BaF$_{25}$Np$_6$ (space group R-3m), 237Np Mössbauer spectrum / r2SCAN / isomer shift against NpAl2 (Np) 2 mm/s